DFT results

[PBEsol] TaCo3Ga2 [P-3m1]: heat of formation = -0.35 eV/atom